DFT results

Within r2SCAN, the (101) surface of La2SnO5 (Pnma) (ending in SnO2 over LaO2) is found to have a position of filled surface states above the valence band edge of 0.28 eV, an energy of the lowest unoccupied surface state below the CBM of 2.19 eV and a mean of the two principal surface stresses (tension positive) of 0.4 N/m.